Computed values

CsLiOsH6 (Cm)
functional: r2SCAN meta-GGA
Li quadrupolar coupling constant C_Q (absolute value): 0.201 MHz
highest NQR transition frequency for Li: 0.108 MHz

Ba2LuNpO6 (Fm-3m)
functional: r2SCAN+U
magnetic moment: 0.0 μB/atom

Fe2Co3Ge (P-3m1), uniaxially strained by -1% along [0001]
functional: r2SCAN meta-GGA
remark: without LO-TO splitting
ω_max(Γ): 281 1/cm

Cu3Ga3Te4Se2 (C2)
functional: r2SCAN+rVV10
Pugh's ductility index (B/G): 2.12
speed of sound (longitudinal): 4.13 km s⁻¹
shear sound velocity: 2.22 km s⁻¹
average sound speed v_avg: 2.48 km s⁻¹
Θ_D: 252 K
minimal lattice thermal conductivity (k_min): 0.56 W/m·K

Pb3Se2S (Immm)
functional: HSE06 hybrid DFT
theoretical smallest direct band-gap energy E_g,dir: 0.73 eV
theoretical band gap with SOC: 0.19 eV
theoretical lowest direct bandgap including spin-orbit interaction: 0.19 eV

BaAu2SbAs (P21/m)
functional: r2SCAN+rVV10
mean Bader charge on barium atoms: 1.34 e
mean Bader charge on gold atoms: -0.60 e
mean Bader charge on antimony atoms: 0.06 e
mean Bader charge on arsenic atoms: -0.21 e

Zn3CdSSeTe2 (Cm)
functional: r2SCAN meta-GGA
electron effective mass: 0.13 mₑ

Cu3FeCmTi3O12 (R-3)
functional: HSE06 hybrid DFT
theoretical smallest direct band-gap energy E_g,dir: 2.85 eV
theoretical band gap with SOC: 2.80 eV